Compound  Symmetry  Functional  Remark  Total magnetic moment [μB per formula unit]
tetragonal AgAuIn2S4  I-4, #82  r²SCAN  -  0.00
orthorhombic Ca2La7In3N3  Cmmm, #65  GGA-PBE  -  0.00
orthorhombic Cu2SnPS4F  P2_12_12_1, #19  r²SCAN+rVV10  -  0.00
triclinic KLiS2O7  P-1, #2  r²SCAN  -  0.00
tetragonal CuNi4Se5  I4/mmm, #139  r²SCAN+rVV10  -  0.00
tetragonal CrMoC2  P4/mmm, #123  GGA-PBE  another spin order may be lower  1.91
cubic K2LiGaF6  Fm-3m, #225  HSE  -  0.00
InBi  P4/nmm  r²SCAN+rVV10  -  0.00
rhombohedral Co2RuAl4  R3m, #160  HSE  another spin order may be lower  4.05
orthorhombic PdIrCo6  Pmm2, #25  GGA-PBE  another spin order may be lower  10.35
trigonal Hg3AlAsSF4  P3m1, #156  r²SCAN+rVV10  -  0.00
Mn3AlC  Pm-3m  GGA-PBE  other calculations of this phase find no net moment  3.89
tetragonal FeRh6Cu  P4/mmm, #123  r²SCAN  -  5.48
orthorhombic silver metasilicate  Cmc2_1, #36  r²SCAN  -  0.00
monoclinic AgCuCr2O4  C2/m, #12  LDA  another spin order may be lower  6.0
monoclinic Pt2Co3Ni2Al7  P2/m, #10  LDA  another spin order may be lower  1.37
hexagonal SmAuCd  P-62m, #189  r²SCAN  4f moments left out  0.00
rhombohedral YCu3Se3  R-3, #148  HSE  -  0.00
langbeinite-type K2Mg2Be3F12  -  r²SCAN  -  0.00
cubic Co3CuO  Pm-3m, #221  LDA+U  another spin order may be lower  4.10
monoclinic Ca2NiTeO6  P2_1/c, #14  r²SCAN+U  -  0.00
Pb5O4  P4/nmm  r²SCAN+rVV10  -  0.00
ScPt9In4  P63/mmc  r²SCAN  -  0.00
tetragonal CaZr(AsO4)2  I-4m2, #119  r²SCAN  -  0.00
Mn3Al2Ge4O14  P321  r²SCAN  another spin order may be lower  4.99
trigonal CaY2Zn4Ge2  P-3m1, #164  r²SCAN  -  0.00
TaNbO3F3  Cc  r²SCAN  -  0.00
cubic NiRhPdGa  F-43m, #216  GGA-PBEsol  -  0.79
monoclinic Ca2Zr5N8  C2/m, #12  r²SCAN  -  0.00
orthorhombic Mg2CdS3  Fdd2, #43  r²SCAN+rVV10  -  0.00
cubic cadmium pyrovanadate  Fd-3m, #227  r²SCAN+U  -  0.00
K6Cr2O7  P21/c  PBE+U  -  0.00